DFT results

When CuPt$_{2}$Ni [P4/mmm, #123] is calculated with DFT-r2SCAN, the electrons per atom (filled shells, Ni 3d) is 8.7, the band centre from the Fermi level (filled shells, Ni 3d) is -1.86 eV, the electrons per atom (filled shells, Pt 5d) is 9.1, the band centre from the Fermi level (filled shells, Pt 5d) is -3.34 eV, the electrons per atom (filled shells, Cu 3d) is 9.7 and the band centre from the Fermi level (filled shells, Cu 3d) is -2.45 eV. When ordered In$_{0.75}$Al$_{0.25}$Sb [P-43m, #215] is calculated with r²SCAN+rVV10, the nearest neighbours (Al–Sb) is 2.69 Å and the nearest neighbours (In–Sb) is 2.82 Å. When RhNiF$_{6}$ [R-3, #148] is calculated with r²SCAN+U, the net moment is 0.38 μB/atom. When free holes in Ga$_{2}$ZnTeSe$_{3}$ [P1, #1] is calculated with HSE06 + SOC, the Seebeck coefficient at 900 K (doping 1e+18 per cm³) is 639 μV/K, the Seebeck coefficient at 900 K (doping 1e+19 per cm³) is 442 μV/K, the Seebeck coefficient at 900 K (doping 1e+20 per cm³) is 258 μV/K and the Seebeck coefficient at 900 K (doping 1e+21 per cm³) is 120 μV/K. When InB$_{3}$N$_{3}$P [R3m, #160] is calculated with DFT-PBEsol (remark: doubtful: the cell is unstable against strain in DFT), the elastic constant C11 is 212.4 GPa, the elastic constant C12 is 230.0 GPa, the elastic constant C13 is 83.11 GPa, the elastic constant C33 is 578.9 GPa and the elastic constant C44 is 83.44 GPa. We ran r²SCAN+U on Ta$_{8}$Cr$_{3}$O$_{24}$ [Imm2, #44] and found that its net moment is 0.29 μB/atom. We ran DFT-r2SCAN on ordered Hg$_{0.5}$Zn$_{0.5}$Sb [P2$_{1}$/c, #14] and found that its density is 7.81 g/cm³, its cohesive energy is 1.76 eV/atom and its states at Fermi level is 0.005 per eV per atom. We ran DFT-r2SCAN on ZnIrTa [Cmcm, #63] and found that its mean Bader charge (Ta) is 1.57 e, its mean Bader charge (Ir) is -1.74 e and its mean Bader charge (Zn) is 0.17 e.